DFT results

Task: estimate the r²SCAN result for La2Ce2Au3Ga (space group No. 25) (superlattice, 1/1 stacking).
Answer: total magnetic moment per atom 0.34 Bohr magnetons per atom

Task: estimate the r²SCAN result for Zr4PtGa3 (space group Amm2).
Answer: total magnetic moment per atom 0.00 Bohr magnetons per atom

Task: estimate the r2SCAN+U result for MgCoP2O7 (space group No. 2).
Answer: total magnetic moment per atom 0.00 Bohr magnetons per atom

Task: estimate the r²SCAN result for Mn3Pd4Sn (space group No. 139).
Answer: total magnetic moment per atom 0.57 Bohr magnetons per atom